DFT results

Crystal, Symmetry, Case, Theory, PM-state E_gap (DMFT) [eV], Largest long-lived local moment of the paramagnet along a single axis from dynamical mean-field theory [μB], Maximum root-mean-square z component of the instantaneous local moment in DMFT [μB]
Fe2Ru3RhSn2, P-4m2, "double counting: fixed, kelvin: 600", "PBEsol+DMFT at 600 K with a fixed double counting, paramagnetic", 0.0, 2.90, 3.03
Mn3AlC, Pm-3m, "double counting: fixed, bands: r2scan, kelvin: 600", "r²SCAN+DMFT at 600 K with a fixed double counting, paramagnetic", 0.0, 1.00, 2.10